First-principles data

1. BaPbBe2F8 [C2/m]: r2SCAN meta-GGA r2SCAN E_g w/o SOC 6.10 eV
2. BaWO3(SeO3) [No. 14]: r2SCAN meta-GGA r2SCAN E_g w/o SOC 3.99 eV
3. Na3PSe3S [No. 161]: r2SCAN meta-GGA r2SCAN E_g w/o SOC 1.71 eV
4. NaIn(SeO3)2 [No. 62]: r2SCAN meta-GGA r2SCAN E_g w/o SOC 4.03 eV
5. Na3PaI2Cl6 [C2/m]: r2SCAN meta-GGA r2SCAN E_g w/o SOC 1.06 eV
6. BaSr(CN2)Br2 [No. 8]: r2SCAN meta-GGA r2SCAN E_g w/o SOC 4.39 eV